At the r2SCAN+rVV10 level, monoclinic Mo2 Se1 Te7 W2 [Cm] (biaxially strained by +2% in the (100) plane, cell otherwise fixed) shows an energy relative to the unstrained structure of 9.905 meV/atom and a mean in-plane stress (negative in compression) of 3.132 GPa.